Simulation summary

Formula & Symmetry & expt. & Theory & ion-clamped dielectric constant from the HSE06 hybrid functional \\
\hline
ordered NaBr0.5Cl2.5 & C2/m & - & HSE06, on the structure from r2SCAN+rVV10 & 3.22 \\
wurtzite MgTe & P63mc & - & HSE06, on the structure from HSEsol & 4.99 \\
GaLaCaO4 & Pnma & - & HSE06, on the structure from r2SCAN & 3.30 \\
KPt5C11N11 & C2 & - & HSE06, on the structure from r2SCAN & 3.11 \\
BeNaAs & P63/mmc & - & HSE06, on the structure from r2SCAN+rVV10 & 7.10 \\
half-Heusler LiZnAs & F-43m & - & HSE06, on the structure from r2SCAN & 9.66 \\
MoBe2ZnN4 & I-4 & - & HSE06, on the structure from r2SCAN+rVV10 & 6.48 \\
zinc hydroxyphosphate (Zn2(PO4)(OH)) & Pnnm & - & HSE06, on the structure from r2SCAN & 2.73 \\
trisodium phosphate (Na3PO4) & Pmn21 & - & HSE06, on the structure from r2SCAN+rVV10 & 2.12 \\
LiC2O2 & I4/m & - & HSE06, on the structure from r2SCAN & 2.37 \\
barium hexafluorohafnate (BaHfF6) & R-3 & - & HSE06, on the structure from r2SCAN & 2.31 \\
zircon-type ScAsO4 & I41/amd & - & HSE06, on the structure from r2SCAN & 3.57 \\
potassium azide (KN3) & R-3m & KN3 (I4/mcm): electronic permittivity 2.3 & HSE06, on the structure from r2SCAN & 2.13 \\
MoBeZn2N4 & I-4 & - & HSE06, on the structure from r2SCAN+rVV10 & 6.58 \\